DFT results

When ScFeAl2 (Cmcm, #63) (spins alternating (100) planes) is calculated with r2SCAN (remark: doubtful: it includes the strain energy of another functional's geometry), the E − EFM (reference started ferromagnetic) is 23.71 meV per Fe atom.
When CoCO3F (P2/m) is calculated with r2SCAN+U+rVV10, the mass per unit volume is 2.86 g/cm³ and the energy above the convex hull of competing phases is 141 meV per atom.
When ZrAgZn17 (R3m) is calculated with r2SCAN, the dip position in the reflection spectrum is 630 nm and the reflectance at the dip is 63 %.
We ran HSE06 + SOC on BaSr2Sb2 (P-3m1) and found that its thermopower of the undoped material at 900 K assuming DOS-proportional scattering is -295 μV K⁻¹.
When LiAgGa2S4 (Pc) is calculated with r2SCAN, the atomic volume is 21 Å³ per atom.
When CsNp2Se6 (C2/m, #12) is calculated with r2SCAN+rVV10, the D(EF) with spin-orbit interaction is 0.40 per eV per atom.
When tetragonal double perovskite Cs2AgAuCl6 (+0.8% uniaxial strain along [001]) is calculated with PBEsol, the average transverse strain is -0.091 %.
When TiNbAl2 (I-4m2) is calculated with r2SCAN, the interband imaginary permittivity ε″ at 3 eV is 16 and the interband imaginary permittivity ε″ at 5 eV is 7.3.